At the r²SCAN level, GaRh2Sr2 (C2/c) shows a shear modulus of 27.5 GPa, a Young's modulus of 72.6 GPa, a Poisson ratio of 0.32, a density of 6.52 g/cm³, a hydrostatic bulk modulus of 66.7 GPa and a universal anisotropy index of 0.32.